{"formula": "hexagonal Al3Fe2Hf3Rh", "sg": "P-62m", "xc": "GGA-PBEsol", "unit cell volume [Å³]": 139.8, "number of atoms in the cell": 9}
{"formula": "LiPbOBr", "sg": "Pnma", "xc": "r2SCAN+rVV10", "unit cell volume [Å³]": 347.5, "number of formula units Z": 4}
{"formula": "monoclinic AlAsGa2P2", "sg": "Cm", "xc": "PET-OMat-S+D3(BJ) (machine-learned potential)", "unit cell volume (Z = 2) [Å³]": 252.4}
{"formula": "cubic HfNi4Ru", "sg": "F-43m", "xc": "GGA-PBEsol", "unit cell volume (Z = 4) [Å³]": 294.3}
{"formula": "tetragonal Gd2NiSb4", "sg": "P-4m2", "xc": "r2SCAN+rVV10", "unit cell volume [Å³]": 174.7, "number of formula units Z": 1, "volume per atom [Å³]": 24.95}
{"formula": "tetragonal CuMn", "sg": "P4/nmm", "xc": "r²SCAN", "unit cell volume (4 atoms) [Å³]": 51.68, "volume per atom [Å³]": 12.92}
{"formula": "tetragonal CeF2LaS2", "sg": "P4mm", "xc": "r²SCAN", "unit cell volume [Å³]": 112.8, "number of formula units Z": 1}
{"formula": "trigonal MgSe3Zn2", "sg": "P31m", "xc": "OFR2", "unit cell volume (12 atoms) [Å³]": 281.0}
{"formula": "cubic Cs3FS", "sg": "Pm-3m", "xc": "TM", "unit cell volume (Z = 1) [Å³]": 174.4}
{"formula": "CdTiO3", "sg": "R3c", "xc": "r²SCAN", "unit cell volume (hexagonal axes) [Å³]": 339.3, "number of atoms in the cell": 30}
{"formula": "BaPbZr2O6", "sg": "Cmcm", "xc": "r²SCAN", "unit cell volume (40 atoms) [Å³]": 583.1}
{"formula": "trigonal Hg3SeTe2", "sg": "P-3m1", "xc": "GGA-PBEsol", "unit cell volume [Å³]": 154.3, "number of formula units Z": 1, "volume per atom [Å³]": 25.72}